Computed values

When rhombohedral Ba2AsI in R-3m, #166 is calculated with DFT-PBE, the ρ is 4.64 g/cc, the formation energy with respect to competing phases is -127 meV/atom and the cohesive energy per atom is 3.52 eV atom⁻¹.
When Ra11VO13 in P4/mmm is calculated with r²SCAN+U, the ρ is 8.48 g/cc and the formation energy with respect to competing phases is 23 meV/atom.
In the lab, BaBiO3 (orthorhombic) shows a density of 7.88 g/cm³. We ran DFT-r2SCAN on low-temperature monoclinic BaBiO3 in P21/c and found that its ρ is 7.90 g/cc and its cohesive energy per atom is 4.56 eV atom⁻¹.
When CsBi2CuS4 in Cmc21 is calculated with DFT-PBE, the ρ is 5.58 g/cc, the formation energy with respect to competing phases is 23 meV/atom and the cohesive energy per atom is 3.25 eV atom⁻¹.